First-principles data

MgCdCoAs2O8 (space group P1) / HSEsol (remark: another spin order may be lower) / magnetic moment 3.00 μB/formula unit